## Ca2PtRhO6 (space group C2/m, no. 12), (101) face, outermost layer 2 O, subsurface O
r2SCAN results
surface energy: 1.39 J/m²

## Ta3C2 (space group R-3m, no. 166), (01-15) face
r2SCAN results
surface energy: 2.21 J/m²

## Ti3WIr2 (space group Cmmm, no. 65), (010) face, outermost layer TiIr, subsurface TiW
r2SCAN results
surface energy: 2.38 J/m²

## Zr5Ge3B (space group P63/mcm), (11-20) surface
r2SCAN results
surface energy: 1.87 J/m²

## Fe13Ga3 (space group Amm2, no. 38), (011) face
r2SCAN results
surface energy: 2.06 J/m²

## ScZn2 (space group P6_3/mmc, no. 194), (10-10) face, 4.5 Å thick layer
HSE06 results
remark: doubtful: it includes the strain energy of another functional's geometry
surface energy: 1.31 J/m²

## HfGe7Si16S48 (space group C2, no. 5), (10-1) face
r2SCAN results
surface energy: 0.76 J/m²

## Y3Ni (space group Pnma, no. 62), (100) face, 10.2 Å thick layer
PET-OMat-S (machine-learned potential) results
surface energy: 1.04 J/m²

## ordered ZnTe0.75Se0.25 (space group P-43m, no. 215), (331) face
r2SCAN+rVV10 results
surface energy: 0.57 J/m²

## inverse spinel MgIn2O4 (space group P4_122, no. 91), (100) face, outermost layer a half layer of O, subsurface a half layer of In, a half layer of O and MgIn3O4
r2SCAN results
surface energy: 1.72 J/m²

## HfMnFe4 (space group F-43m, no. 216), (211) face
r2SCAN results
surface energy: 2.40 J/m²

## half-Heusler TiNiSn, (110) face, spin-restricted
r2SCAN results
surface energy: 2.03 J/m²

## MgZn2Se3 (space group Cc), (33-1) surface
r2SCAN+rVV10 results
surface energy: 0.57 J/m²

## LiFe4N4 (space group I4/m, no. 87), (130) face
r2SCAN results
surface energy: 1.21 J/m²

## CsCuBr3 (space group I4/mmm, no. 139), (100) face, 14.6 Å thick layer
PBEsol results
surface energy: 0.13 J/m²

## Ba2ZnAsN (space group P2_1/m, no. 11), (100) face, outermost layer BaN, subsurface Ba
r2SCAN+rVV10 results
surface energy: 0.58 J/m²